Computed values

r2SCAN+U+rVV10 gives Br8 Ca1 Mn3 (No. 166) a Mn–Br nearest-neighbor distance of 2.71 Å and a Ca–Br nearest-neighbor distance of 2.85 Å.